First-principles data

| Crystal | Space group | Functional | Calculated electronic band gap [eV] |
|---|---|---|---|
| C20H30Cl2MnN8O4 | #2 | DFT-HSE06 | 2.4 |